When AuInTe2 [P-4m2] is calculated with r²SCAN+rVV10, the unit cell volume is 131.1 Å³, the number of formula units Z is 1 and the volume per atom is 32.78 Å³. We ran r²SCAN+rVV10 on Nb3TeI7 [P3m1, no. 156] and found that its unit cell volume is 354.0 Å³ and its number of formula units Z is 1. When hcp Ag [P63/mmc] is calculated with GFN1-xTB (tight binding), the unit cell volume (2 atoms) is 37.83 Å³. We ran r²SCANh on Magnéli phase V5O9 and found that its unit cell volume is 281.7 Å³ and its number of formula units Z is 2. When NbSe3 [P21/m, no. 11] is calculated with optB86b-vdW, the unit cell volume (24 atoms) is 519.1 Å³ and the volume per atom is 21.63 Å³. When CoPtTe4 [C2/m, no. 12] is calculated with r²SCAN+rVV10, the unit cell volume is 285.1 Å³, the number of atoms in the cell is 12 and the volume per atom is 23.76 Å³. When ZrPtS2Se2 [Pm] is calculated with r²SCAN+D3(BJ), the unit cell volume (Z = 1) is 131.5 Å³ and the volume per atom is 21.91 Å³. When Mg2RuAg [P4/mmm, no. 123] is calculated with PBEsol, the unit cell volume is 63.48 Å³, the number of atoms in the cell is 4 and the volume per atom is 15.87 Å³. When cubic perovskite KMnF3 [Pm-3m, no. 221] is calculated with SevenNet-0 (machine-learned potential), the unit cell volume (Z = 1) is 77.50 Å³ and the volume per atom is 15.50 Å³. We ran r²SCAN+rVV10 on Ag3InCl6 [P-31c] and found that its unit cell volume is 470.6 Å³ and its number of formula units Z is 2. When BiAlO3 [Pcca, no. 54] is calculated with SevenNet-l3i5 (machine-learned potential), the unit cell volume (20 atoms) is 277.4 Å³ and the volume per atom is 13.87 Å³. We ran vdW-DF3-opt2 on tetragonal BaTiO3 and found that its unit cell volume (Z = 1) is 64.25 Å³ and its volume per atom is 12.85 Å³. When SnS [Ama2, no. 40] is calculated with rev-vdW-DF2, the unit cell volume is 194.7 Å³, the number of formula units Z is 4 and the volume per atom is 24.34 Å³. When In3As2Sb [I-4m2, no. 119] is calculated with PBE, the unit cell volume is 378.7 Å³, the number of formula units Z is 2 and the volume per atom is 31.55 Å³. When Ta2Ni5Pd5 [Pmmm, no. 47] is calculated with PBEsol, the unit cell volume is 158.7 Å³ and the number of formula units Z is 1. We ran PBEsol on Mn8SeTe7 [P3m1] (remark: not the ground state) and found that its unit cell volume (16 atoms) is 475.7 Å³. When MgZn2O3 [P3m1, no. 156] is calculated with PBEsol, the unit cell volume (6 atoms) is 70.84 Å³. We ran r²SCAN+rVV10 on Sb2S6O21 [P-1, no. 2] and found that its unit cell volume is 765.0 Å³ and its number of formula units Z is 2. We ran PBE on Sc2InAl3N6 [Amm2] and found that its unit cell volume (Z = 2) is 250.3 Å³. We ran vdW-DF-cx on NiSO4 [Cmcm, no. 63] and found that its unit cell volume (Z = 4) is 252.2 Å³. We ran optB86b-vdW on CaSb2O6 [C2/m] and found that its unit cell volume is 254.6 Å³ and its number of formula units Z is 2. When La3VSb5 [P63/mcm, no. 193] is calculated with PET-OMat-S (machine-learned potential), the unit cell volume (18 atoms) is 495.8 Å³. We ran rVV10 on Ba3P3O10Cl [Pca21] and found that its unit cell volume (68 atoms) is 1145 Å³. When ZrSiC2 [R3m, no. 160] is calculated with r2SCAN, the unit cell volume (hexagonal axes, Z = 3) is 160.2 Å³ and the volume per atom is 13.35 Å³. We ran r2SCAN on Sc6Co2Sb [Immm] and found that its unit cell volume is 727.6 Å³, its number of formula units Z is 4 and its volume per atom is 20.21 Å³. We ran r2SCAN on YScGaN3 [P3m1, no. 156] and found that its unit cell volume (6 atoms) is 70.56 Å³ and its volume per atom is 11.76 Å³. When cubic HfO2 [Fm-3m, no. 225] is calculated with r2SCAN, the unit cell volume (Z = 4) is 127.5 Å³. We ran PBE on CuLi2F3 [I4/mmm] and found that its unit cell volume is 125.2 Å³ and its number of formula units Z is 2. When RuNi2Al3 [P2/m, no. 10] is calculated with PBEsol, the unit cell volume is 73.54 Å³ and the number of atoms in the cell is 6. We ran PBEsol on half-Heusler TiIrAs [F-43m, no. 216] and found that its unit cell volume is 202.8 Å³ and its number of atoms in the cell is 12. When NbFe3 [Pm-3m, no. 221] is calculated with PBEsol, the unit cell volume (4 atoms) is 47.54 Å³. We ran r2SCAN on CaGa2P2 [P2/m] and found that its unit cell volume is 418.6 Å³, its number of formula units Z is 4 and its volume per atom is 20.93 Å³.